Simulation summary

In experiments on Tm2S3 (novel type), the density is 6.06 g/cm³ (after shock compression). DFT (r2SCAN) gives thulium sesquisulfide (Tm₂S₃) (space group C2/m, No. 12) a density of 4.83 g/cm³ and an energy above competing phases of 86 meV/atom.
DFT (r2SCAN) gives Ca₂Pt₈Si (space group Amm2, No. 38) a formation energy of -0.78 eV per atom.